Calculated properties

Bi₃LaBa₄O₁₂ (Im3̄m) | hybrid DFT (HSE06) | computed band gap with spin-orbit coupling 0.00 eV
TlBiMnF6 (P-31c) | hybrid DFT (HSE06) | computed least direct gap 4.79 eV | computed band gap with spin-orbit coupling 3.96 eV